[BEEF-vdW] Mo₂Si₂C (space group #194): unit cell volume = 140.2 Å³, number of formula units Z = 2